DFT results

At the r²SCAN level, Li2Pt (space group P6/mmm) shows a lowest zone-centre optical mode frequency of -62 cm⁻¹ and an ω_max(Γ) without LO-TO splitting of 498 cm⁻¹.
At the r²SCAN level, CPTi2 (space group P6_3/mmc) shows a lowest zone-centre optical mode frequency of 157 cm⁻¹ and an ω_max(Γ) without LO-TO splitting of 571 cm⁻¹.